Computed values

r2SCAN meta-GGA gives a (101)-oriented surface of Ir1 Pd1 Pt1 Ru1 (P4mm, #99) (terminated by half a plane of Ru over Pt) an electron work function of 4.97 eV. r2SCAN meta-GGA predicts that the (20-1) surface of Sr2Ca3Ag2 (C2/m) (ending in Ca over Ag, Ca and Ag) has an electron work function of 2.81 eV.